Calculated properties

bismuth trioxide (space group P-3m1, no. 164)
functional: r²SCAN
calculated density: 10.10 g cm⁻³
decomposition energy (negative if stable): 104 meV per atom
E_coh: 3.80 eV atom⁻¹
experiment: Bi2O3 (P21/c): cohesive energy = 1735.6 kJ/mol, or 3.5977 eV per atom (298.15 K, enthalpy of atomisation at 298 K); Bi2O3 (α (bismite), P21/c): density = 9.371 g/cm³ (298 K, X-ray density)

Mg2SnGeN4 (space group I-4, no. 82)
functional: B3LYP
minimum optical phonon frequency ω_min at the Γ point (imaginary modes negative): 208.6 cm^-1

MoIr2Ge3 (space group Pmc21)
functional: r²SCAN
perceptual lightness L*: 72
redness (a*): 0.00
b* (CIELAB color): 2
CIELAB chroma: 2

HgIn5Br6 (space group C2/m, no. 12)
functional: r2SCAN+rVV10
splitting between the top valence band and the next same-spin band: 0.73 eV

1T-palladium disulfide
functional: rev-vdW-DF2
electronic DOS in a window of about ±0.4 eV centered on the Fermi energy: 0.325 states/eV per atom

La6BiS4 (space group Cmcm, no. 63)
functional: r2SCAN+rVV10
second-order elastic constant C11: 112 GPa
second-order elastic constant C12: 58.1 GPa
second-order elastic constant C13: 47.8 GPa
second-order elastic constant C22: 92.2 GPa
second-order elastic constant C23: 56.0 GPa
second-order elastic constant C33: 111 GPa

LaIr2Al3 (space group P6/mmm, no. 191)
functional: r²SCAN
dNN(Ir–Al): 2.60 angstrom
dNN(La–Ir): 3.19 angstrom

NiTi3S6 (space group R-3, no. 148), (0001) surface plane, top layer a half-occupied layer of Ni, then 3 S
functional: r²SCAN
mean of the two principal surface stresses (tension positive): -0.8 N/m

Ti3NbC2N2 (space group R-3m, no. 166), at 9 GPa
functional: GFN1-xTB (tight binding)
V/N: 9 A^3/atom

YCu3Ti4O12 (space group Im-3, no. 204)
functional: r²SCAN
⟨μ_spin(Cu)⟩ including induced moments: 0.66 Bohr magnetons

CaMo2O4 (space group Pnma, no. 62)
functional: HSE06
high-frequency dielectric constant ε∞: 5.52
optical index n: 2.35
optical anisotropy Δn: 0.320
R (below Eg): 0.162
electronic contribution to the polarizability: 12.0 Å³ per formula unit

FeCo (space group Cmmm, no. 65)
functional: r²SCAN
computed energy band gap: 0.0 eV
experiment: FeCo (phase not stated): band gap = 0 eV (metallic, no gap)